{"formula": "Pb4MnTi3O12", "sg": "#107", "case": "carriers: holes", "xc": "HSE06", "remark": "without spin-orbit coupling", "smallest HSE06-calculated vertical energy distance from the hole band to the next band near the VB edge [eV]": 0.00}